Within r2SCAN, YPt₂Cu₃ in No. 44 (remark: metallic, and in good metals electrons carry most of the heat) is found to have a Wiedemann–Franz electronic thermal conductivity at 300 K of 46 W/mK, a Pugh's ductility index (B/G) of 2.65, a P-wave velocity V_P of 4.29 km s⁻¹, a transverse wave speed c_T of 2.15 km s⁻¹, a Debye sound velocity v_D of 2.41 km s⁻¹, a θ_Debye of 286 K and a minimum lattice thermal conductivity of 0.76 W/mK.
Within r2SCAN, ThHg₂ in No. 194 (remark: metallic, and in good metals electrons carry most of the heat) is found to have an electronic thermal conductivity at 300 K from the Wiedemann–Franz law (PBEsol+SOC) of 9.9 W/mK, a Pugh's ductility index (B/G) of 2.27, a P-wave velocity V_P of 3.21 km s⁻¹, a transverse wave speed c_T of 1.69 km s⁻¹, a Debye sound velocity v_D of 1.89 km s⁻¹, a θ_Debye of 190 K and a minimum lattice thermal conductivity of 0.42 W/mK.
Within r2SCAN, PrPdIn in No. 189 (remark: metallic, and in good metals electrons carry most of the heat) is found to have a Wiedemann–Franz electronic thermal conductivity at 300 K of 9.7 W/mK, a Pugh's ductility index (B/G) of 3.37, a P-wave velocity V_P of 3.74 km s⁻¹, a transverse wave speed c_T of 1.72 km s⁻¹, a Debye sound velocity v_D of 1.94 km s⁻¹, a θ_Debye of 202 K and a minimum lattice thermal conductivity of 0.49 W/mK.
HoRh₂Ge₂ in No. 139 was studied in r2SCAN (remark: metallic, and in good metals electrons carry most of the heat), where its Wiedemann–Franz electronic thermal conductivity at 300 K equals 26 W/mK, its Pugh's ductility index (B/G) equals 2.11, its P-wave velocity V_P equals 4.95 km s⁻¹, its transverse wave speed c_T equals 2.67 km s⁻¹, its Debye sound velocity v_D equals 2.98 km s⁻¹, its θ_Debye equals 343 K and its minimum lattice thermal conductivity equals 0.86 W/mK.
Within r2SCAN, ordered NiGe₀.₂₅Si₀.₇₅ in No. 6 (remark: metallic, and in good metals electrons carry most of the heat) is found to have a carrier thermal conductivity LσT at 300 K calculated with PBEsol of 78 W/mK, a Pugh's ductility index (B/G) of 2.02, a P-wave velocity V_P of 6.56 km s⁻¹, a transverse wave speed c_T of 3.58 km s⁻¹, a Debye sound velocity v_D of 3.99 km s⁻¹, a θ_Debye of 516 K and a minimum lattice thermal conductivity of 1.4 W/mK.
Hf₃C₂N in No. 71 was studied in r2SCAN (remark: metallic, and in good metals electrons carry most of the heat), where its Wiedemann–Franz electronic thermal conductivity at 300 K equals 65 W/mK, its Pugh's ductility index (B/G) equals 1.25, its P-wave velocity V_P equals 6.41 km s⁻¹, its transverse wave speed c_T equals 3.99 km s⁻¹, its Debye sound velocity v_D equals 4.39 km s⁻¹, its θ_Debye equals 568 K and its minimum lattice thermal conductivity equals 1.5 W/mK.
Within r2SCAN, CaYSn₂ in No. 38 (remark: metallic, and in good metals electrons carry most of the heat) is found to have a Wiedemann–Franz electronic thermal conductivity at 300 K of 15 W/mK, a Pugh's ductility index (B/G) of 1.69, a P-wave velocity V_P of 4.32 km s⁻¹, a transverse wave speed c_T of 2.48 km s⁻¹, a Debye sound velocity v_D of 2.76 km s⁻¹, a θ_Debye of 268 K and a minimum lattice thermal conductivity of 0.55 W/mK.
Within r2SCAN+rVV10, CuGeAsTe in R3m (remark: without scattering by electrons; metallic, and in good metals electrons carry most of the heat; the lattice part leaves out scattering by electrons, so may be too high) is found to have a r²SCAN Wiedemann-Franz electronic thermal conductivity κ_el at 300 K of 15.00 W/mK, a phononic thermal conductivity κ_ph parallel to the crystallographic a axis at 300 K from the BTE at the r2SCAN level of 13.31 W/mK, a κ_ph(300 K) parallel to b from the Peierls–Boltzmann equation at the r²SCAN level of 13.31 W/mK, a phonon thermal conductivity along the c axis at 300 K from r2SCAN Boltzmann transport calculations of 12.71 W/mK, a lattice contribution to the thermal conductivity at 300 K (directional average, single isotope per element, r2SCAN + BTE) of 13.48 W/mK and a maximum directional lattice thermal conductivity at 300 K from the Boltzmann transport equation with r2SCAN of 13.31 W/mK.